Calculated properties

Task: estimate the r2SCAN with HSE06 band edges result for N on O's site in CaP4O11 in Cmce (site 16g at 0.1 0.01 0.27, in the growth that favours it most).
Answer: formation energy at the VBM for charge state 0 2.26 eV and formation energy at the VBM for charge state -1 4.82 eV

Q: What does DFT-r2SCAN give for antifluorite dimagnesium plumbide?
A: The nearest-neighbour bond length d(Mg–Pb) is 2.96 Å.

Q: What does r2SCAN+rVV10 give for Sr2PtCu in R3m?
A: The Fermi-level DOS projected onto Sr 4d orbitals (per eV per Sr atom) is 0.67, the Fermi-level DOS projected onto Pt 5d orbitals (per eV per Pt atom) is 0.33 and the Fermi-level DOS projected onto Cu 3d orbitals (per eV per Cu atom) is 0.16.

Q: What does PBEsol+U give for ScSi2 (scandium disilicide) in #191 (on the lattice of YSi2)?
A: The min. optical phonon freq. at Γ (imag. as negative) is 65.62 cm-1.

Q: What does DFT-r2SCAN give for ZrMoAl in #74?
A: The elastic constant C11 is 264 GPa, the elastic constant C12 is 94.0 GPa, the elastic constant C13 is 115 GPa, the elastic constant C22 is 233 GPa, the elastic constant C23 is 123 GPa and the elastic constant C33 is 229 GPa.

Task: estimate the DFT-r2SCAN result for Hg5ZnS2Te4 in #156 (+2% uniaxial strain along [1-100]).
Answer: mean strain normal to the load axis -0.680 %

Q: What does DFT-r2SCAN give for Y2Ir12Si7 in #147?
A: The yttrium 4d occupation number per atom is 2.1, the centre of gravity of the occupied Y 4d states with respect to the Fermi energy is -3.08 eV, the iridium 5d occupation number per atom is 8.1, the centre of gravity of the occupied Ir 5d states with respect to the Fermi energy is -3.31 eV, the silicon 3p occupation number per atom is 2.8 and the centre of gravity of the occupied Si 3p states with respect to the Fermi energy is -4.80 eV.

Task: estimate the r2SCAN+rVV10 result for tetragonal TiAlN2(001) [rock salt (100)] on top of zircon-type TbPO4(110).
Answer: shortest film–substrate distance 1.88 Å and interfacial dipole shift 0.230 eV

Q: What does r2SCAN+rVV10 give for Ba3(AsO4)2 (tribarium diarsenate) in #166?
A: The position of the hole polaron level relative to the valence band edge is 2.69 eV and the self-trapping energy for holes is 0.961 eV.

Q: What does r2SCAN+rVV10 give for PdIn in P63/mmc?
A: The majority-minus-minority spin polarisation of the current is 0.00 %, the rms Fermi velocity is 10.81 10⁵ m/s, the smallest principal value of the plasma frequency tensor is 5.06 eV, the product of bulk resistivity and electron mean free path is 10.9 10⁻¹⁶ Ω m², the ρ × λ (best axis) is 8.9 10⁻¹⁶ Ω m² and the product of bulk resistivity and mean free path along the least favourable axis is 20.6 10⁻¹⁶ Ω m².

Q: What does r2SCAN+rVV10 give for V3Te4 in P63/m (remark: metallic, and in good metals electrons carry most of the heat)?
A: The bulk/shear modulus ratio is 1.39, the P-wave velocity V_P is 3.53 km/s, the transverse elastic wave velocity v_t is 2.14 km/s, the mean sound speed is 2.36 km/s, the Debye temperature (Θ_D) is 238 K and the theoretical minimum κ_L is 0.49 W/(m K).

Task: estimate the DFT-r2SCAN result for the (101) surface of Sc2Mg2Ag2AuZn in P-4m2 (ending in half a plane of Ag over 2 Sc).
Answer: work function 3.38 eV

Q: What does DFT-r2SCAN give for the (110) surface of InNbO4 in C2/m (ending in O over O and In)?
A: The outward displacement of the outermost O atoms relative to the slab centre is -0.15 Å.

Q: What does DFT-PBEsol give for CaBe3 in #194?
A: The volume is 15.5 Å^3/atom.

Q: What does DFT-r2SCAN give for SrZnV2O7 in #14 (at 300 K)?
A: The lattice component of thermal conductivity (κ_l) is 2.1 W/(m K), the lattice thermal conductivity κ_l in the absence of isotopic disorder is 2.1 W/(m K), the lattice thermal conductivity at a grain size of 100 nm is 1.7 W/(m K), the lattice thermal diffusivity (D_lat) is 0.89 mm²/s, the isochoric heat capacity Cv is 2.32 MJ/(m³ K) and the mode-heat-capacity-weighted average anharmonic linewidth as a percentage of frequency is 3.6.

Q: What does r2SCAN+rVV10 give for cubic SrTiO3(110) on top of cubic ZnSe(110)?
A: The W_sep is 1.07 J m-2, the shortest film–substrate distance is 2.00 Å and the interfacial dipole shift is -1.70 eV.

Task: estimate the DFT-r2SCAN result for Mg4ZnSSe4 in #1 (-3% uniaxial strain along [001], other dimensions held).
Answer: computed direct band gap 3.168 eV

Q: What does DFT-HSE06 give for hydroxylborite (Mg3(BO3)(OH)3)?
A: The computed minimum direct energy gap is 5.30 eV and the computed fundamental gap including spin–orbit effects is 5.30 eV.

Q: What does r2SCAN+rVV10 give for Ca3Ga2Sb4 in #58?
A: The centre of gravity of the occupied Sb 5p states with respect to the Fermi energy is -2.45 eV.

Q: What does DFT-r2SCAN give for SrPt4Zn8 in #139?
A: The Sr-site V_zz is 4.74 ×10²¹ V/m², the quadrupole asymmetry parameter for strontium is 0.00, the unsigned quadrupole coupling constant (QCC) of Sr is 34.9 MHz and the highest nuclear quadrupole resonance frequency of strontium is 5.82 MHz.

Task: estimate the r2SCAN+rVV10 with HSE06 band edges result for Ca vacancy in CaAcAgTe3 in P21/m (in the growth that favours it most).
Answer: formation energy (E_F = E_g/2) 1.27 eV

Q: What does DFT-r2SCAN give for LiMnAs in #129?
A: The computed band gap is 0.85 eV.

Q: What does r2SCAN+rVV10 with HSE06 band edges give for a sulfur vacancy (V_S) in Mg4Te3S in #31 (remark: further charges may be stable)?
A: The (2+/0) thermodynamic transition level above the valence band edge is 1.28 eV, the (2+/0) thermodynamic transition level below the conduction band edge is 2.06 eV, the (0/1-) thermodynamic transition level above the valence band edge is 3.05 eV and the (0/1-) thermodynamic transition level below the conduction band edge is 0.28 eV.

Q: What does DFT-r2SCAN give for cubic trimagnesium diphosphide?
A: The shear modulus μ is 36 GPa and the elastic modulus is 90 GPa.